Within DFT-PBE, φ-AgIn2 (#140) is found to have a cell volume (Z = 4) of 282.8 Å³.
Within r2SCAN+rVV10, Cs3K2SnP3 (P21/c) is found to have a cell volume of 1198 Å³ and a number of atoms in the cell of 36.
Co3NiO6 (#146) was studied in SevenNet-l3i5 (machine-learned potential), where its cell volume (hexagonal axes, Z = 3) equals 273.8 Å³.
Within DFT-r2SCAN, TaFe6P4 (#187) is found to have a cell volume (11 atoms) of 128.0 Å³.
Li9BaPd3 (C2/m) was studied in DFT-r2SCAN, where its cell volume equals 479.7 Å³ and its number of atoms in the cell equals 26.
Within DFT-r2SCAN, Hf4Ru7As6 (#38) is found to have a cell volume (Z = 2) of 553.5 Å³ and a volume per atom of 16.28 Å³.
Within MS2, Pd2Cd3 (#164) is found to have a cell volume of 96.95 Å³ and a number of atoms in the cell of 5.
Within r2SCAN+rVV10, Tl2MgNpSe4 (#10) is found to have a cell volume of 219.4 Å³, a number of formula units Z of 1 and a volume per atom of 27.42 Å³.
K3CrS4 (P-421c) was studied in DFT-r2SCAN, where its cell volume (Z = 2) equals 444.8 Å³.
Within DFT-r2SCAN, ThMnCo4 (#187) is found to have a cell volume of 88.32 Å³ and a number of formula units Z of 1.
MgPd2Ag (Fm-3m) was studied in DFT-r2SCAN, where its cell volume equals 253.4 Å³ and its number of formula units Z equals 4.
Within PET-MAD-S 1.6+D3(BJ) (machine-learned potential), InGaSSe2 (Cc) is found to have a cell volume of 591.2 Å³ and a number of formula units Z of 4.
Within PET-MAD-S 1.6 (machine-learned potential), NbPtSi2 (#47) is found to have a cell volume (Z = 1) of 58.06 Å³ and a volume per atom of 14.52 Å³.
Mo2CoB4 (#71) was studied in DFT-r2SCAN, where its cell volume equals 129.5 Å³, its number of formula units Z equals 2 and its volume per atom equals 9.250 Å³.
Within DFT-r2SCAN, ZrS2 (C2/m) is found to have a cell volume of 418.0 Å³ and a number of formula units Z of 6.
Within PET-OMat-S+D3(BJ) (machine-learned potential), MgHgCl2Br2 (#8) is found to have a cell volume of 316.3 Å³ and a number of atoms in the cell of 12.
Within DFT-PBEsol, Ti3C (#65) is found to have a cell volume of 113.1 Å³, a number of atoms in the cell of 8 and a volume per atom of 14.13 Å³.
InCl (#63) was studied in DFT-r2SCAN, where its cell volume (Z = 4) equals 235.4 Å³.
Within DFT-r2SCAN, gray antimony (Sb) is found to have a cell volume (hexagonal axes) of 189.5 Å³ and a number of atoms in the cell of 6.
Within DFT-r2SCAN, LaPd4Cu (Cmmm) is found to have a cell volume of 213.4 Å³, a number of formula units Z of 2 and a volume per atom of 17.78 Å³.
SrAlB2O6 (#148) was studied in MACE-MPA-0 (machine-learned potential), where its cell volume (hexagonal axes, Z = 3) equals 344.0 Å³.
NaLiHgF6 (#149) was studied in HSEsol, where its cell volume (9 atoms) equals 118.5 Å³ and its volume per atom equals 13.17 Å³.
CsKO (#216) was studied in r2SCAN+rVV10, where its cell volume (12 atoms) equals 305.4 Å³.
Within DFT-r2SCAN, BaCa3S4 (#65) is found to have a cell volume of 410.2 Å³ and a number of atoms in the cell of 16.
Within BEEF-vdW, TiMoS4 (R3m) is found to have a cell volume (hexagonal axes) of 360.8 Å³ and a number of atoms in the cell of 18.
Li24CaMn3Cl32 (#139) was studied in r2SCAN+U, where its cell volume equals 2207 Å³ and its number of formula units Z equals 2.
LiCa12Ni5Al2O24 (#155) was studied in DFT-r2SCAN, where its cell volume (hexagonal axes, Z = 3) equals 1481 Å³.
In4SbP3 (#215) was studied in MACE-MPA-0+D3(BJ) (machine-learned potential), where its cell volume equals 223.7 Å³ and its number of formula units Z equals 1.
Within DFT-r2SCAN, La2Zn17 (R-3m) is found to have a cell volume (hexagonal axes, Z = 3) of 928.0 Å³.
CuAu-I ordered InGaAs2 was studied in PET-MAD-S 1.6+D3(BJ) (machine-learned potential), where its cell volume equals 100.7 Å³ and its number of formula units Z equals 1.
Within DFT-r2SCAN, BaLaPt2Si6 (#38) is found to have a cell volume (20 atoms) of 380.0 Å³ and a volume per atom of 19.00 Å³.
SrSn2Se4 (Ama2) was studied in DFT-r2SCAN, where its cell volume equals 854.6 Å³ and its number of formula units Z equals 4.